First-principles data

Within r²SCAN, NiAs-type CuSn (P6₃/mmc, #194) is found to have a colour CIELAB (L*) of 92, a colour CIELAB (a*) of -2, a colour CIELAB (b*) of 2 and a colour CIELAB (C*) of 3. tetragonal La₂SnO₂ (I4/mmm, #139) was studied in r²SCAN, where its colour CIELAB (L*) equals 46, its colour CIELAB (a*) equals 25, its colour CIELAB (b*) equals -24 and its colour CIELAB (C*) equals 34.